crystal; symmetry; case; functional; outer atoms move out from slab middle (Nb) [Å]; outer atoms move out from slab middle (Ta) [Å]
TiTa₃Nb(1 0 0) surface; C2/m; terminated by TaNb over TiTa; DFT-r2SCAN; -0.12; -0.24